r2SCAN meta-GGA run on Cd₂Ge₃O₈ (C2/m, #12) finished: ρ = 6.41 g/cc, ΔE vs. competing phases = -4 meV atom⁻¹, E_coh = 4.50 eV/atom